holmium hydride oxide (HoHO) (space group F4̄3m) / DFT (r2SCAN) / energy offset between the first and second valence bands 2.35 eV
TlCaVS₄ (space group P2₁/m) / r²SCAN+rVV10 / energy offset between the first and second valence bands 0.02 eV
Sr₄GeSi (space group R3̄m) / DFT (r2SCAN) / energy offset between the first and second valence bands 0.00 eV
ZnAl₄S₇ (space group Pmn2₁) / r²SCAN+rVV10 / energy offset between the first and second valence bands 0.00 eV
C₁₄H₁₀Br₂Cu₂N₄ (space group C2/c) / r²SCAN+rVV10 / energy offset between the first and second valence bands 0.00 eV
Tl₃Mg₂PaSe₆ (space group C2/m) / r²SCAN+rVV10 / energy offset between the first and second valence bands 0.62 eV
Ba₂(OH)₂IBr (space group P3m1) / DFT (r2SCAN) / energy offset between the first and second valence bands 0.00 eV
magnesium selenide (MgSe) (space group R3̄m) / r²SCAN+rVV10 / energy offset between the first and second valence bands 0.63 eV
K₂TlGaF₆ (space group R3̄) / DFT (r2SCAN) / energy offset between the first and second valence bands 1.51 eV
Ba₆Te₃Se₂S (space group C2/m) / r²SCAN+rVV10 / energy offset between the first and second valence bands 0.00 eV
Ra2NCl (space group R-3m) / r²SCAN+rVV10 / energy offset between the first and second valence bands 0.27 eV
Tl(SO₄)(OH) (space group P1) / DFT (r2SCAN) / energy offset between the first and second valence bands 0.02 eV
BSeS (space group P1̄) / r²SCAN+rVV10 / energy offset between the first and second valence bands 0.74 eV
α-anhydrous magnesium chloride (space group R3̄m) / r²SCAN+rVV10 / energy offset between the first and second valence bands 0.20 eV
PbBi₆PtI₁₂ (space group R3̄) / r²SCAN+rVV10 / energy offset between the first and second valence bands 0.34 eV
C₉H₁₂N₂O₅ (space group P2₁) / r²SCAN+rVV10 / energy offset between the first and second valence bands 0.07 eV
TlPb₂InF₈ (space group P2/m) / DFT (r2SCAN) / energy offset between the first and second valence bands 0.72 eV
ZnIBr (space group Ima2) / r²SCAN+rVV10 / energy offset between the first and second valence bands 0.04 eV
Ca₄PCl₅ (space group C2/m) / r²SCAN+rVV10 / energy offset between the first and second valence bands 0.57 eV
Rb₅AuPoO₂ (space group P4/mmm) / r²SCAN+rVV10 / energy offset between the first and second valence bands 0.00 eV
RbPt₂S₃ (space group P3̄m1) / r²SCAN+rVV10 / energy offset between the first and second valence bands 0.03 eV
Tl₂TiSb₂Se₆ (space group C2/m) / r²SCAN+rVV10 / energy offset between the first and second valence bands 0.74 eV
Ba₂PF (space group P3m1) / r²SCAN+rVV10 / energy offset between the first and second valence bands 0.07 eV
Sr₂BN₂Cl (space group Pnma) / DFT (r2SCAN) / energy offset between the first and second valence bands 0.00 eV